DFT results

Formula, Space group, Method, Result
C₂₆H₂₂N₆, P1̄, r2SCAN+rVV10, nearest-neighbour bond length d(C–H) 1.08 Å; nearest-neighbour bond length d(C–N) 1.32 Å; N–N nearest-neighbor distance 1.35 Å; C–C nearest-neighbor distance 1.39 Å
NbCr₂Si₆, C222, DFT (r2SCAN), nearest-neighbour bond length d(Cr–Si) 2.43 Å; Si–Si nearest-neighbor distance 2.43 Å; nearest-neighbour bond length d(Nb–Si) 2.56 Å
SrCu₄S₃, Cmcm, DFT (r2SCAN), nearest-neighbour bond length d(Cu–S) 2.25 Å; nearest-neighbour bond length d(Sr–S) 3.06 Å
Pb₂Ga(SeO₃)₂BrF₂, P2₁, DFT (r2SCAN), nearest-neighbour bond length d(Se–O) 1.68 Å; nearest-neighbour bond length d(Ga–F) 1.85 Å; nearest-neighbour bond length d(Pb–O) 2.53 Å; nearest-neighbour bond length d(Pb–Br) 3.01 Å